TbMnCoSi2 (I-4m2) by PBEsol+DMFT → Sommerfeld coefficient 36.070 mJ/(mol K²)
CoRuNi4Cu6 (Cm) by PBEsol+DMFT → Sommerfeld coefficient 70.15 mJ/(mol K²)